| Compound | Functional | Cell volume V (hexagonal axes) [Å³] | Number of formula units Z |
|---|---|---|---|
| joséite-B (Bi4STe2) | vdW-DF-cx | 666.1 | 3 |